With r²SCAN+rVV10, we obtain for orthorhombic CaNaP [Pnma, no. 62] a unit-cell volume (12 atoms) of 270.6 Å³.
Calculations on tetragonal CoNb4Si [P4/mcc, no. 124] with PBEsol yield a volume of the conventional unit cell (12 atoms) of 187.2 Å³.
With LDA, we obtain for tetragonal Al2GaNi9 [P4/mmm, no. 123] a cell volume V of 127.2 Å³ and a number of atoms in the cell of 12.
Calculations on cubic AlCu4Sc [F-43m, no. 216] with LDA yield a volume of the conventional unit cell (24 atoms) of 311.8 Å³.
Calculations on V2Mo2O11 [R-3m] with r²SCAN+rVV10 yield a cell volume V (hexagonal axes) of 616.0 Å³, a number of atoms in the cell of 45 and a volume per atom of 13.69 Å³.
Calculations on trigonal BiCl12Cs4Ta [P-3m1, no. 164] with MACE-MPA-0 (machine-learned potential) yield a unit cell volume (18 atoms) of 725.4 Å³.
With HSE06, we obtain for rhombohedral GeMgO6Y2 [R-3, no. 148] a cell volume V (hexagonal axes) of 328.1 Å³, a number of atoms in the cell of 30 and a volume per atom of 10.94 Å³.
Calculations on tetragonal CaO4Sr [I422, no. 97] with optB86b-vdW yield a volume of the conventional unit cell (12 atoms) of 151.6 Å³ and a volume per atom of 12.63 Å³.
With r2SCAN, we obtain for monoclinic Ba2CCl2N2 [C2/m, no. 12] a unit cell volume of 349.0 Å³ and a number of formula units Z of 2.
With AM05, we obtain for rhombohedral CdI6K2Sn [R3, no. 146] a unit-cell volume (hexagonal axes) of 1291 Å³ and a number of formula units Z of 3.
Calculations on monoclinic KLiO2Pd [C2/m, no. 12] with MACE-MPA-0 (machine-learned potential) yield a conventional cell volume of 339.3 Å³ and a number of atoms in the cell of 20.
With r2SCAN, we obtain for tetragonal F4Ti [I4/mmm, no. 139] a cell volume of 122.2 Å³, a number of formula units Z of 2 and a volume per atom of 12.22 Å³.
Calculations on Ti4Sb2N [I4/mmm] with r2SCAN yield a unit cell volume of 241.5 Å³, a number of formula units Z of 2 and a volume per atom of 17.25 Å³.
Calculations on tetragonal LiNaO4Te [I-4, no. 82] with r2SCAN yield a unit cell volume of 225.8 Å³ and a number of formula units Z of 2.
With vdW-DF3-opt2, we obtain for Bi8Te3 [R-3m] a conventional cell volume (hexagonal axes) of 1158 Å³ and a number of formula units Z of 3.
Calculations on chalcopyrite AlCuSe2 with r²SCAN+rVV10 yield a unit cell volume (16 atoms) of 341.8 Å³.
With r²SCAN+D4, we obtain for cubic Cl3IS [I-43m, no. 217] a unit cell volume of 1318 Å³ and a number of atoms in the cell of 40.
With PBEsol, we obtain for BaRhCoP2 [I-4m2] a cell volume V (10 atoms) of 181.3 Å³ and a volume per atom of 18.13 Å³.
Calculations on tetragonal GeRu2Zr [P4/mmm, no. 123] with PET-OMAD-S (machine-learned potential) yield a conventional cell volume (Z = 1) of 59.82 Å³.
Calculations on A15 V3Sb [Pm-3n] with LDA yield a volume of the conventional unit cell of 112.4 Å³ and a number of formula units Z of 2.
Calculations on anatase HfO2 [I41/amd] with revTPSS yield a cell volume of 168.0 Å³ and a number of atoms in the cell of 12.
With PBEsol, we obtain for Ca3Al2As4 [C2/c] a cell volume (Z = 4) of 850.1 Å³.
Calculations on rhombohedral O3RuSb [R3c, no. 161] with vdW-DF-cx yield a unit cell volume (hexagonal axes, 30 atoms) of 346.4 Å³ and a volume per atom of 11.55 Å³.
Calculations on tetragonal O4SnV [I41md, no. 109] with MACE-MPA-0 (machine-learned potential) yield a unit cell volume (24 atoms) of 273.8 Å³.